First-principles data

DFT-PBE run on InGaAl3N5 (space group R3m), Hg substituting for In, 1 in 4 finished: calculated largest energy gap near the Fermi level = 0.702 eV, calculated highest occupied to lowest unoccupied eigenvalue gap = 0.000 eV